tetragonal Pt2Si, at 1.5 GPa / DFT-PBEsol / (V − V0)/V0: -0.648 %
AlB2-type HfB2 (No. 191), at 5 GPa / DFT-PBEsol / (V − V0)/V0: -1.813 %
CaC2-I, at 15 GPa / DFT-r2SCAN / (V − V0)/V0: -16.12 %
beta-cristobalite SiO2 (No. 122), at 2 GPa / DFT-r2SCAN (remark: doubtful) / (V − V0)/V0: -7.695 %
B2AsSb (No. 160), at 4 GPa / DFT-PBEsol / (V − V0)/V0: -3.092 %
CaZn2As2 (No. 164), at 4 GPa / DFT-PBEsol / (V − V0)/V0: -5.374 %
BN (P-6m2), at 1.5 GPa / rev-vdW-DF2 / (V − V0)/V0: -3.734 %
α-Ga2O3 (No. 167), at 12 GPa / DFT-PBEsol / (V − V0)/V0: -4.823 %
gamma-TiCu (P4/nmm), at 1.5 GPa / DFT-PBEsol / (V − V0)/V0: -0.993 %
wurtzite MgSe (No. 186), at 3 GPa / DFT-PBEsol / (V − V0)/V0: -5.431 %
alpha-Zr (P63/mmc), at 2 GPa / DFT-PBEsol / (V − V0)/V0: -1.971 %
Ca2ZnN2 (No. 139), at 16 GPa / DFT-PBEsol / (V − V0)/V0: -12.77 %
famatinite Cu3SbS4, at 4 GPa / DFT-PBEsol / (V − V0)/V0: -4.316 %
C (No. 166), at 2 GPa / rev-vdW-DF2 / (V − V0)/V0: -4.222 %
HfSiO4 (No. 141), at 12 GPa / DFT-PBEsol / (V − V0)/V0: -4.579 %
ordered Cd0.5Hg0.5S (No. 156), at 2 GPa / DFT-PBEsol / (V − V0)/V0: -3.006 %